First-principles data

We ran PBE+D3(BJ) on W3MoSe8 (space group Pmm2) and found that its unit cell volume is 238.0 Å³, its number of formula units Z is 1 and its volume per atom is 19.84 Å³.
When CsCl-type TiRe is calculated with r2SCAN meta-GGA, the conventional cell volume (Z = 1) is 29.88 Å³.